{"compound": "hexagonal C2 Mg1 Re1", "space_group": "#194", "method": "r²SCAN", "conventional cell volume (8 atoms) [Å³]": 83.44}
{"compound": "AgAuNiSb", "space_group": "P3m1", "method": "rev-vdW-DF2", "conventional cell volume [Å³]": 72.53, "number of atoms in the cell": 4}
{"compound": "tetragonal Mo1 Si4 W1", "space_group": "#123", "method": "GGA-PBEsol", "conventional cell volume [Å³]": 80.17, "number of formula units Z": 1}
{"compound": "orthorhombic Au6 Ge1 In1", "space_group": "#69", "method": "GGA-PBEsol", "conventional cell volume [Å³]": 577.1, "number of formula units Z": 4, "volume per atom [Å³]": 18.03}
{"compound": "orthorhombic Ge1 Mn1 O5 Pb1", "space_group": "#55", "method": "r2SCAN+U", "conventional cell volume (Z = 4) [Å³]": 378.2, "volume per atom [Å³]": 11.82}
{"compound": "tetragonal Ge2 Ir1 Ni1 Pd2", "space_group": "#115", "method": "GGA-PBE", "conventional cell volume (Z = 1) [Å³]": 89.49}
{"compound": "trigonal Ga1 In1 O6 Sc2", "space_group": "#164", "method": "HSE", "conventional cell volume (10 atoms) [Å³]": 122.1}
{"compound": "TiTa3Nb2Ru6", "space_group": "P4mm", "method": "GGA-PBEsol", "conventional cell volume (Z = 1) [Å³]": 183.7}
{"compound": "hexagonal Ca1 Ni3 Zn2", "space_group": "#191", "method": "r²SCAN", "conventional cell volume [Å³]": 87.24, "number of atoms in the cell": 6}
{"compound": "tetragonal As1 K2 Mg2 Sb1", "space_group": "#99", "method": "PBEsol+D3", "conventional cell volume [Å³]": 168.3, "number of formula units Z": 1, "volume per atom [Å³]": 28.05}
{"compound": "Ti2GaC MAX phase", "space_group": "#194", "method": "GGA-PBEsol", "conventional cell volume (Z = 2) [Å³]": 106.8, "volume per atom [Å³]": 13.35}
{"compound": "orthorhombic Ru1 Ti5", "space_group": "#65", "method": "SG4", "conventional cell volume [Å³]": 189.4, "number of formula units Z": 2, "volume per atom [Å³]": 15.79}